TiSr2Ba2GeS8 (space group Pm) was studied in hybrid DFT (HSE06), where its unit cell volume equals 379.3 Å³ and its number of atoms in the cell equals 14.
SnBa3N (space group Pnma) was studied in r2SCAN+rVV10, where its unit cell volume (20 atoms) equals 668.6 Å³.